Simulation summary

With PET-OMat-S (machine-learned potential), we obtain for ThTlAuSe3 [Cmcm] a unit cell volume of 694.6 Å³, a number of atoms in the cell of 24 and a volume per atom of 28.94 Å³. Calculations on sodium lanthanum titanate [P4/mmm] with DFT (PBEsol) yield a unit cell volume (10 atoms) of 115.4 Å³. With DFT (PBEsol), we obtain for LaAuSn [F-43m] a unit cell volume of 326.4 Å³ and a number of atoms in the cell of 12. With DFT (PBEsol), we obtain for Sr2ZrRuO6 [I4/m] a unit cell volume (20 atoms) of 256.5 Å³. Calculations on MgSi [P21/m] with r2SCAN meta-GGA yield a unit cell volume of 76.18 Å³ and a number of atoms in the cell of 4. Calculations on rutile vanadium dioxide with r2SCAN+D3(BJ)-ATM yield a unit cell volume (Z = 2) of 58.04 Å³. With r2SCAN meta-GGA, we obtain for Cs2In3 [I4/mmm] a unit cell volume of 814.6 Å³ and a number of formula units Z of 4. With PBE0, we obtain for BaSrGaNbO6 [F-43m] a unit cell volume (Z = 4) of 504.8 Å³.